Li2Ag2SeTe (P4mm) by PBEsol -> unit cell volume 118.2 Å³, number of formula units Z 1, volume per atom 19.71 Å³
iron silicide (FeSi2) (I4/mmm) by HISS -> unit cell volume (Z = 2) 72.29 Å³
V2Sb2Ga2O9 (Pbam) by PBE+U -> unit cell volume (30 atoms) 414.6 Å³, volume per atom 13.82 Å³
calcium zinc silicide (Ca2ZnSi) (P2_1/m) by r²SCAN -> unit cell volume (Z = 2) 197.5 Å³
ordered AuSI0.5Br0.5 (P1) by rVV10 -> unit cell volume 164.0 Å³, number of atoms in the cell 6
SnSiO4 (C2) by PBE -> unit cell volume 451.5 Å³, number of formula units Z 4, volume per atom 18.81 Å³
thallium copper palladium bromide (Tl3Cu2PdBr8) (P-3m1) by r²SCAN+rVV10 -> unit cell volume 408.7 Å³, number of atoms in the cell 14, volume per atom 29.19 Å³
V-Rh-Pt compound V4RhPt (F-43m) by PET-OMat-S (machine-learned potential) -> unit cell volume 326.3 Å³, number of atoms in the cell 24